First-principles data

| formula | symmetry | theory | result |
|---|---|---|---|
| trigonal ZrSiC2 | P3m1, no. 156 | AM05 | conventional cell volume 52.58 Å³; number of formula units Z 1 |
| rhombohedral BaLi2Ga | R-3m, no. 166 | r2SCAN | conventional cell volume (hexagonal axes, Z = 3) 324.3 Å³ |
| Fe3CoNi8 | Pmmm | r2SCAN | conventional cell volume 130.3 Å³; number of formula units Z 1 |
| Rh2IrInB | P4/mmm | r2SCAN | conventional cell volume (Z = 1) 69.85 Å³ |